First-principles data

Task: estimate the DFT (PBEsol) result for Ti2Al3Ag3 (Pm) (remark: doubtful: the cells may differ in a second way, such as a distortion that only some of them made, so their differences needn't come from the stated change).
Answer: volume of the conventional unit cell (Z = 1) 129.0 Å³

Q: What does r2SCAN meta-GGA give for RbAgC₂ (P-6m2, #187)?
A: The volume of the conventional unit cell (4 atoms) is 131.9 Å³.

Task: estimate the r2SCAN+rVV10 result for CuC₆N₄H₆ (P2₁/c, #14).
Answer: conventional cell volume 680.7 Å³, number of formula units Z 4 and volume per atom 10.01 Å³

Q: What does MACE-MPA-0 (machine-learned potential) give for Hf₅ZrC₃O₂ (P1, #1)?
A: The unit cell volume (Z = 1) is 146.4 Å³.

Task: estimate the r2SCAN meta-GGA result for stannite Ag₂ZnSiSe₄.
Answer: unit cell volume 386.4 Å³ and number of atoms in the cell 16

Q: What does DFT (PBEsol) give for AgCuCdSiSe₄ (I-4, #82)?
A: The unit cell volume is 373.6 Å³ and the number of atoms in the cell is 16.

Task: estimate the r2SCAN+U result for CaLuCrO₄ (Pc, #7).
Answer: cell volume 169.5 Å³ and number of atoms in the cell 14

Q: What does DFT-LDA give for Zr4InGa (P-6m2)?
A: The unit cell volume is 120.0 Å³ and the number of formula units Z is 1.

Task: estimate the DFT (PBEsol) result for ZnBi₂ (P-3m1, #164).
Answer: unit cell volume (Z = 1) 79.80 Å³

Q: What does MACE-MPA-0+D3(BJ) (machine-learned potential) give for PbSiN₂ (P3m1, #156)?
A: The unit cell volume (Z = 1) is 63.46 Å³.

Task: estimate the r2SCAN meta-GGA result for ZnSc3Ga5TiO15 (C2/m).
Answer: cell volume V 1138 Å³, number of atoms in the cell 100 and volume per atom 11.38 Å³

Q: What does DFT (PBEsol) give for RuFe₂Pd (P4/mmm, #123) (remark: not the ground state)?
A: The cell volume (4 atoms) is 52.00 Å³ and the volume per atom is 13.00 Å³.

Q: What does HSE06+D3 give for monazite-type europium phosphate?
A: The cell volume V is 277.0 Å³ and the number of atoms in the cell is 24.

Task: estimate the mBEEF result for CdZn₂SSe₂ (I-4m2, #119).
Answer: unit-cell volume (Z = 2) 286.8 Å³

Task: estimate the r2SCAN meta-GGA result for La₄OsSi₅O₁₈ (P1, #1).
Answer: conventional cell volume (28 atoms) 413.0 Å³ and volume per atom 14.75 Å³

Task: estimate the r2SCAN+rVV10 result for Ag₃RuCl₆ (P-31c, #163).
Answer: unit cell volume 433.6 Å³ and number of atoms in the cell 20